{"formula": "Ag2ZnIn", "sg": "I-4m2", "xc": "hybrid DFT (HSE06)", "remark": "doubtful: it includes the strain energy of another functional's geometry", "ΔE_f [eV atom⁻¹]": -0.02}
{"formula": "Ba2PtCuAl4", "sg": "Amm2, no. 38", "xc": "DFT (r2SCAN)", "calculated band-gap energy (incl. SOC) [eV]": 0.00}